Calculations on wurtzite ZnO [P6_3mc] with LDA yield a unit cell volume of 45.76 Å³, a number of atoms in the cell of 4 and a volume per atom of 11.44 Å³.
With PBEsol, we obtain for FeNi5Pt8In2 [Fmmm] a volume of the unit cell of 895.1 Å³ and a number of formula units Z of 4.
With PBE, we obtain for Ti2HfCN2 [P-3m1] a unit cell volume of 63.60 Å³ and a number of atoms in the cell of 6.
Calculations on Pb2Bi2Se5 [P-3m1] with HSE06+D3 yield a unit cell volume (Z = 1) of 247.6 Å³.
With PET-MAD-S 1.6 (machine-learned potential), we obtain for HfZr2W3N6 [P3] a cell volume V (12 atoms) of 140.1 Å³ and a volume per atom of 11.67 Å³.
With PBE, we obtain for CdZnW2O8 [P2] a unit cell volume of 147.7 Å³ and a number of formula units Z of 1.
With r²SCAN+rVV10, we obtain for BAs [P-6m2] a volume of the conventional unit cell of 74.16 Å³ and a number of formula units Z of 2.
With SevenNet-l3i5 (machine-learned potential), we obtain for La4AlSbSe2 [P2/m] a volume of the conventional unit cell (Z = 1) of 252.9 Å³.
Calculations on Ta5NbC3 [P31m] with optB86b-vdW yield a unit cell volume of 124.8 Å³, a number of atoms in the cell of 9 and a volume per atom of 13.87 Å³.
With r2SCAN, we obtain for Nb2O5 [P2/m] a cell volume V (Z = 1) of 96.63 Å³ and a volume per atom of 13.80 Å³.
With r2SCAN, we obtain for Ba9Nb10O30 [P-1] a conventional cell volume of 679.6 Å³ and a number of atoms in the cell of 49.
With HSE06, we obtain for ordered Mg0.5Zn0.5Te0.125Se0.875 [Pm] a unit-cell volume (16 atoms) of 406.8 Å³.